With DFT (r2SCAN), we obtain for Pt3CuAs8 in R-3 a distance to the convex hull of 53 meV atom⁻¹, a cohesive energy Ec of 4.05 eV per atom, a Fermi-level density of states of 0.31 per eV per atom, a bare Sommerfeld coefficient of 8.9 mJ/(mol K²), a density of 9.58 g/cc and a formation enthalpy with spin-orbit coupling of -0.389 eV per atom.
Calculations on Co7Ir in Fm-3m with DFT (r2SCAN) yield a cohesive energy Ec of 5.01 eV per atom, a Fermi-level density of states of 0.68 per eV per atom, a bare Sommerfeld coefficient of 12.88 mJ/(mol K²), a density of 10.91 g/cc and a formation enthalpy with spin-orbit coupling of 0.011 eV per atom.
With PBEsol+DMFT, we obtain for tetragonal Mo2B in I4/mcm a γ of 5.496 mJ/(mol K²). In the lab, it shows a Sommerfeld coefficient of 8.52 mJ/(mol K²).
Calculations on Zr2NiAl5 in Pbam with DFT (r2SCAN) yield a distance to the convex hull of 75 meV atom⁻¹, a cohesive energy Ec of 4.81 eV per atom, a Fermi-level density of states of 0.33 per eV per atom, a bare Sommerfeld coefficient of 6.16 mJ/(mol K²) and a density of 4.78 g/cc.
Calculations on ZrCoC in P-62m with PBEsol+DMFT yield a γ of 13.182 mJ/(mol K²).
Calculations on CoInSi in P21/m (+1% biaxial strain in the (010) plane) with PBEsol+DMFT yield a γ of 4.899 mJ/(mol K²).
With DFT (r2SCAN), we obtain for Ce5YS6 in C2/m a distance to the convex hull of 4 meV atom⁻¹, a cohesive energy Ec of 5.81 eV per atom, a Fermi-level density of states of 0.80 per eV per atom, a bare Sommerfeld coefficient of 22.7 mJ/(mol K²) and a density of 5.70 g/cc.
Calculations on Pd2Ag2AuIn2 in C2/m with DFT (r2SCAN) yield a distance to the convex hull of 93 meV atom⁻¹, a cohesive energy Ec of 3.43 eV per atom, a Fermi-level density of states of 0.30 per eV per atom, a bare Sommerfeld coefficient of 4.90 mJ/(mol K²), a density of 11.42 g/cc and a formation enthalpy with spin-orbit coupling of -0.262 eV per atom.
Calculations on NiAs-type titanium(II) sulfide (TiS) with PBEsol+DMFT yield a γ of 3.934 mJ/(mol K²).
With r2SCAN+U, we obtain for ScV2O6 in Cm a molar heat capacity at constant volume at 50 K of 21.6 J/(mol K), a molar heat capacity at constant volume at 100 K of 63.0 J/(mol K), a molar heat capacity at constant volume at 200 K of 127.8 J/(mol K), a molar heat capacity at constant volume at 298 K of 163.8 J/(mol K), a molar heat capacity at constant volume at 600 K of 204.3 J/(mol K) and a molar heat capacity at constant volume at 1000 K of 216.9 J/(mol K).
Calculations on Y4Ga5Ge2 in P2/m with DFT (r2SCAN) yield a distance to the convex hull of 91 meV atom⁻¹, a cohesive energy Ec of 4.21 eV per atom, a Fermi-level density of states of 0.45 per eV per atom, a bare Sommerfeld coefficient of 11.7 mJ/(mol K²) and a density of 5.97 g/cc.
With DFT (r2SCAN), we obtain for SrIn4Sn in P6/mmm a distance to the convex hull of 63 meV atom⁻¹, a cohesive energy Ec of 2.72 eV per atom, a Fermi-level density of states of 0.38 per eV per atom, a bare Sommerfeld coefficient of 5.34 mJ/(mol K²), a density of 6.62 g/cc and a formation enthalpy with spin-orbit coupling of -0.278 eV per atom.